Computed values

In<sub>2</sub>La<sub>3</sub>Mg<sub>3</sub>Tl in P-62m, no. 189
functional: r2SCAN
L* (CIELAB colour): 84
a* value: -1
colour coordinate b*: 4
C*<sub>ab</sub>: 5

HfMn<sub>5</sub>V<sub>4</sub> in P4/mmm, no. 123
functional: r2SCAN
L* (CIELAB colour): 74
a* value: 2
colour coordinate b*: -1
C*<sub>ab</sub>: 2

Au<sub>9</sub>Sc<sub>3</sub>Zn<sub>2</sub> in Immm, no. 71
functional: r2SCAN
L* (CIELAB colour): 79
a* value: 3
colour coordinate b*: 8
C*<sub>ab</sub>: 9

EuMn2As2 in P-3m1
functional: r2SCAN
L* (CIELAB colour): 66
a* value: 2
colour coordinate b*: -2
C*<sub>ab</sub>: 3

La2Cu3AuAs4 in P-4m2
functional: r2SCAN
L* (CIELAB colour): 78
a* value: 0.00
colour coordinate b*: 0.00
C*<sub>ab</sub>: 0.00

Ga<sub>2</sub>Mg<sub>7</sub>Pd<sub>2</sub> in C2/m, no. 12
functional: r2SCAN
L* (CIELAB colour): 88
a* value: -1
colour coordinate b*: -1
C*<sub>ab</sub>: 1

La<sub>3</sub>Mn<sub>4</sub>O<sub>12</sub>Sr in Im-3m, no. 229
functional: r2SCAN+U
L* (CIELAB colour): 47
a* value: 7
colour coordinate b*: 34
C*<sub>ab</sub>: 35

LaCu2Zn in R3m
functional: r2SCAN
L* (CIELAB colour): 82
a* value: 4
colour coordinate b*: 7
C*<sub>ab</sub>: 8

Cu2InSi in P21/m
functional: r2SCAN
L* (CIELAB colour): 85
a* value: 1
colour coordinate b*: -2
C*<sub>ab</sub>: 2

Ti4AuIn in Cmmm
functional: r2SCAN
L* (CIELAB colour): 81
a* value: -1
colour coordinate b*: 6
C*<sub>ab</sub>: 6

BaPdAl4 in Cmcm
functional: r2SCAN
L* (CIELAB colour): 83
a* value: 0.00
colour coordinate b*: 1
C*<sub>ab</sub>: 1

Mg<sub>2</sub>Pd<sub>3</sub>Pt<sub>3</sub> in Pmmm, no. 47
functional: r2SCAN
L* (CIELAB colour): 83
a* value: -1
colour coordinate b*: 1
C*<sub>ab</sub>: 2

Ir<sub>4</sub>Zn in I4/m, no. 87
functional: r2SCAN
L* (CIELAB colour): 87
a* value: 0.00
colour coordinate b*: -1
C*<sub>ab</sub>: 2

IrLa<sub>2</sub>Pd<sub>3</sub>Si<sub>4</sub> in P-4m2, no. 115
functional: r2SCAN
L* (CIELAB colour): 74
a* value: 3
colour coordinate b*: 1
C*<sub>ab</sub>: 3

ErPt<sub>2</sub>Si in Pnma, no. 62
functional: r2SCAN
L* (CIELAB colour): 76
a* value: -1
colour coordinate b*: 2
C*<sub>ab</sub>: 2

GaNi<sub>5</sub> in Cmmm, no. 65
functional: r2SCAN
L* (CIELAB colour): 85
a* value: -1
colour coordinate b*: 3
C*<sub>ab</sub>: 3